Simulation summary

[r2SCAN] bismuth zinc fluoride BiZnF₅ (C2/c) (remark: has imaginary modes): high-frequency relative permittivity = 2.65, vibrational part of the static dielectric constant = 11.7, RI = 1.63, refractive index anisotropy (Δn) = 0.039, R (below E_g) = 0.057, electronic contribution to the polarizability = 9.17 Å³ per formula unit